First-principles data

compound & symmetry & system & theory & remark & result \\
\hline
Fm-3m CoSi2(110)/R-3m B6P(10-11) & - & - & r2SCAN+rVV10 & - & shortest interatomic distance across the interface 1.99 Å; interface dipole barrier -0.685 eV \\
MgAg3Ga2 & Cmmm & - & DFT-r2SCAN & - & abs. cross section per particle volume (small sphere in water, 400–700 nm) 13 μm²/μm³; abs. cross section per particle volume (small sphere in water, 700–1350 nm) 2.8 μm²/μm³ \\
NiGe2 & Fm-3m & - & DFT-r2SCAN & - & superconducting gap parameter Δ 0.036 meV; London length λ_L 36 nm; superconducting coherence length 3600 nm; electronic specific heat coefficient γ including electron-phonon enhancement 3.4 mJ/(K² mol of formula units); density of states at the Fermi level for both spins 0.34 per eV per atom; Drude plasma energy 6.5 eV \\
RbLi3Hg4Br12 & R32 & - & r2SCAN+rVV10 & - & absolute value of the nuclear quadrupole coupling constant of lithium 0.012 MHz; max. NQR freq. (Li) 0.006 MHz \\
SrSe2O5 & P-1 & - & DFT-r2SCAN & - & single-crystal elastic constant C45 -3.4 GPa; single-crystal elastic constant C46 -2.9 GPa; single-crystal elastic constant C56 -1.2 GPa \\
GaAs & - & B_Ga–Ga_As center & DFT-HSE06 & B_Ga–Ga_As can rearrange into a lower defect; shallow levels aren't counted & max. stable charge state 1 e \\
Zr3GaC & Cmcm & - & DFT-r2SCAN & - & Drude plasma energy 3.8 eV; v_F,rms 0.40 ×10⁶ m/s; density of states at the Fermi level for both spins 0.62 per eV per atom; λ_ep 0.44; electron–phonon transport coupling constant λ_tr 0.53; phonon energy at which the cumulative transport electron-phonon coupling reaches half its total 19 meV \\
TiNiC & P-62m & - & DFT-r2SCAN & - & bulk elastic modulus 272 GPa \\
CdS & R3m & - & r2SCAN + spin-orbit coupling & - & magnitude of the valence-band spin splitting 0.00 meV; SOC-induced conduction-band spin splitting 0.00 meV \\
RuRh2In4 & I4/mmm & - & DFT-r2SCAN & - & In 5p orbital occupancy per atom 1.9; barycentre of the filled part of the In 5p band referenced to the Fermi energy -3.81 eV \\
SnBiAsS & Pmm2 & 119Sn nuclear gamma resonance (NGR) spectrum & r2SCAN+rVV10 & - & Sn isomer shift δ (vs. CaSnO3 or SnO2) 3.39 mm/s; quadrupole splitting ΔE_Q of Sn 1.02 mm/s; EFG V_zz (Sn) -12.2 ×10²¹ V/m²; asymmetry parameter η of the Sn EFG tensor 0.23 \\
Ti2WGa & P4/mmm & - & DFT-r2SCAN & - & bulk resistivity times mean free path along the axis where the product is largest 17.6 ×10⁻¹⁶ Ω m² \\
K2NpSnSe4 & P2/m & - & r2SCAN+rVV10 shifted to the HSE06 gap & - & calculated absorption threshold measured from the band-gap energy 0.12 eV; absorption coefficient at 589 nm from direct transitions 5.8 per μm; photovoltaic efficiency limit of a 0.5 μm film from direct optical transitions 27.7 % \\
AgIn2AsSe2 & I-4m2 & - & r2SCAN+rVV10 & - & first moment of the normalized phonon density of states 130 1/cm; first-moment Debye temperature 250 K; maximum phonon gap width Δω_max 0 1/cm; phonon zero-point energy E_ZP 24.2 meV per atom; specific isochoric heat capacity c_v at T = 298 K 0.252 J/g·K \\
C24H15BiF6O8S8 & P-1 & - & SevenNet-l3i5+D3(BJ) (machine-learned potential) & - & G_VRH 4.33 GPa; modulus of elasticity (Hill average) 11.72 GPa; VRH Poisson's ratio 0.353 \\
AgCd2AlS4 & I-42m & point defect Li_Cd & r2SCAN with HSE06 band edges & further charges may be stable & (0/-) charge transition level above the VBM 0.61 eV; (0/-) charge transition level below the CBM 1.86 eV \\
C10H4O9Sr2 & C2/c & - & r2SCAN+rVV10 & - & mean net atomic charge of Sr from Bader analysis 1.71 e; mean net atomic charge of H from Bader analysis 0.36 e; mean net atomic charge of C from Bader analysis 0.69 e; mean net atomic charge of O from Bader analysis -1.30 e \\
Sr2In3Bi3 & Pmmm & - & r2SCAN+rVV10 & - & single-crystal elastic constant C11 64.6 GPa; single-crystal elastic constant C12 33.2 GPa; single-crystal elastic constant C13 30.6 GPa; single-crystal elastic constant C22 54.8 GPa; single-crystal elastic constant C23 30.9 GPa; single-crystal elastic constant C33 57.3 GPa \\
CuSnIrS4 & Imma & conduction electrons & HSE06 + spin-orbit coupling & - & maximum PF/τ at 600 K with a Seebeck coefficient of at least 100 μV/K in magnitude 8.9 ×10¹⁰ W/(m K² s); maximum PF/τ at 900 K with a Seebeck coefficient of at least 100 μV/K in magnitude 20 ×10¹⁰ W/(m K² s) \\
double perovskite Sr2CoTeO6 & - & neutral point defect V_O, site 4e at 0.2 0.01 0.26, O-rich & r2SCAN+U & - & change in total magnetic moment 0.0 Bohr magnetons \\
SmCuW2O8 & P-1 & - & DFT-r2SCAN & - & single-crystal elastic constant C45 7.6 GPa; single-crystal elastic constant C46 -2.1 GPa; single-crystal elastic constant C56 0.8 GPa \\
ordered CdTe0.5Se0.5 & P3m1 & - & r2SCAN+rVV10 and r2SCAN & - & single-crystal elastic constant C11 65.9 GPa; single-crystal elastic constant C12 40.3 GPa; single-crystal elastic constant C13 34.0 GPa; single-crystal elastic constant C33 77.0 GPa; single-crystal elastic constant C44 11.1 GPa; single-crystal elastic constant C14 -1.1 GPa \\
Pd2In3 & P-3m1 & point defect Ti_In (6-fold site), 1 in 18 & DFT-PBEsol & - & DOS near E_F (about ±0.4 eV) 0.378 states/eV per atom \\
HgZn5S3Se3 & Pm & - & DFT-r2SCAN & - & calculated max. energy gap near E_F 1.474 eV; calculated E_LUMO − E_HOMO 1.474 eV \\
Ti6SnSb & Pm-3 & - & DFT-r2SCAN & - & colour parameter L* 78; a* value 1; CIE 1976 b* coordinate 6; metric chroma C*_ab 6 \\
Ti2CoCuAl4 & R-3m & -0.5% biaxial strain in the (11-20) plane & EAM (force field) & - & strain energy 0.215 meV per atom; mean biaxial stress (tension positive) -0.397 GPa \\
K2PbSnBr6 & R3 & - & r2SCAN+rVV10 & - & in-plane (ab) electron effective mass 0.93 m_0; electron effective mass m_e* along the c direction 0.64 m_0 \\
Hf2Zr3N4 & P-3m1 & - & DFT-r2SCAN & - & abs. cross section per particle volume (small sphere in water, 400–700 nm) 32 μm²/μm³; abs. cross section per particle volume (small sphere in water, 700–1350 nm) 5.0 μm²/μm³ \\
CaCrP2O7 & P-1 & - & r2SCAN+U & - & heat of formation -2.72 eV/atom \\
P4/mmm FeNi(101)/Pm-3m FeNi3(111) & - & - & r2SCAN+rVV10 & - & work of separation 5.05 J m-2; shortest interatomic distance across the interface 2.46 Å; V_CPD -0.113 eV \\
interface between Nb4N5 and GaN(000-1) & - & - & DFT-r2SCAN & - & interfacial energy γ 0.96 J m-2 \\
ordered Hg0.5Cd0.5O & C2/m & point defect V_O, in equilibrium with the phases into which the crystal would decompose & r2SCAN with HSE06 band edges & further charges may be stable; The perfect crystal gains by a distortion that a defect or a carrier set off in another calculation, so it is probably unstable at 0 K, and these numbers are for the undistorted form & E_form (E_F at midgap) 0.81 eV \\